DFT results

Fe65Co24B11 metallic glass (at.%); DFT (r2SCAN) (remark: a learned potential made the glass; this method failed its lab check); vibrational thermal conductivity at room temperature: 0.95 W m-1 K-1